Calculated properties

| compound | symmetry | functional | energy offset between the first and second valence bands [eV] |
|---|---|---|---|
| triclinic C<sub>10</sub>H<sub>12</sub>S<sub>4</sub> | P-1, #2 | r2SCAN+rVV10 | 1.62 |
| orthorhombic Na<sub>4</sub>Sr<sub>3</sub>P<sub>4</sub> | Immm, #71 | r²SCAN | 0.23 |
| K2Ag2MgBr6 | C2/m | r2SCAN+rVV10 | 0.05 |
| monoclinic CaPmReN<sub>4</sub> | P2<sub>1</sub>/m, #11 | r²SCAN | 0.29 |
| tetragonal GaPaMoO<sub>6</sub> | P4<sub>2</sub>nm, #102 | r²SCAN | 0.31 |
| tetragonal Li<sub>2</sub>InGaTe<sub>4</sub> | I-4, #82 | r2SCAN+rVV10 | 0.06 |
| Sr3CoScO6 | R-3c | r2SCAN+U | 0.16 |
| orthorhombic SrCaMgP<sub>2</sub> | Cmc2<sub>1</sub>, #36 | r2SCAN+rVV10 | 0.14 |
| trigonal AgPbScF<sub>6</sub> | P-31c, #163 | r²SCAN | 0.00 |
| monoclinic C<sub>9</sub>H<sub>6</sub>O<sub>3</sub>W | P2<sub>1</sub>/m, #11 | r2SCAN+rVV10 | 0.00 |
| C4H7N9 | P21/c | r2SCAN+rVV10 | 0.00 |
| orthorhombic BaLa<sub>2</sub>S<sub>4</sub> | Pnma, #62 | r2SCAN+rVV10 | 0.00 |
| Ba4TiSb4 | P42/nmc | r2SCAN+rVV10 | 0.00 |
| triclinic C<sub>20</sub>H<sub>20</sub>N<sub>4</sub> | P-1, #2 | r2SCAN+rVV10 | 0.18 |
| monoclinic RbAlBP<sub>2</sub>O<sub>8</sub>(OH) | P2<sub>1</sub>/c, #14 | r²SCAN | 0.00 |
| monoclinic Na<sub>2</sub>ZnSi<sub>3</sub>O<sub>8</sub> | P2<sub>1</sub>, #4 | r²SCAN | 0.04 |
| SmYGeBr2 | P3m1 | r2SCAN+rVV10 | 0.00 |
| Na3Nd2DySe6 | C2/m | r2SCAN+rVV10 | 0.00 |
| triclinic Cs<sub>6</sub>U<sub>5</sub>O<sub>12</sub>(AsO<sub>4</sub>)<sub>4</sub> | P-1, #2 | r²SCAN | 0.06 |
| monoclinic KCaAsS<sub>4</sub> | P2<sub>1</sub>/m, #11 | r2SCAN+rVV10 | 0.02 |
| monoclinic KLuGeS<sub>4</sub> | P2<sub>1</sub>, #4 | r2SCAN+rVV10 | 0.00 |
| Ca2Ta2O7 | Cmcm | r²SCAN | 0.03 |
| triclinic RbZn<sub>2</sub>(HPO<sub>4</sub>)(PO<sub>4</sub>) | P-1, #2 | r²SCAN | 0.04 |
| tetragonal BaSrCl<sub>2</sub>F<sub>2</sub> | P4mm, #99 | r²SCAN | 0.00 |
| C7H8S | P21/c | r2SCAN+rVV10 | 0.00 |
| monoclinic PrTaO<sub>4</sub> | P2<sub>1</sub>/c, #14 | r²SCAN | 0.00 |
| monoclinic CsP<sub>2</sub>AtO<sub>8</sub> | C2/m, #12 | r²SCAN | 0.16 |
| monoclinic NaPb<sub>2</sub>SbBr<sub>8</sub> | P2/m, #10 | r2SCAN+rVV10 | 0.77 |
| hexagonal MoO<sub>3</sub> | P6<sub>3</sub>/m, #176 | r²SCAN | 0.00 |
| orthorhombic Ba<sub>5</sub>Cu<sub>2</sub>S<sub>6</sub> | Pbam, #55 | r2SCAN+rVV10 | 0.00 |
| PbO2 | I4/m | r²SCAN | 0.00 |
| monoclinic Ag<sub>2</sub>PbSiF<sub>8</sub> | P2/m, #10 | r²SCAN | 0.27 |